At the SevenNet-0 (machine-learned potential) level, monoclinic zinc tungsten oxide (+2.4% axial strain in the [001] direction) shows an energy relative to the unstrained cell of 3.294 meV/atom and a uniaxial stress, positive in tension of 3.827 GPa.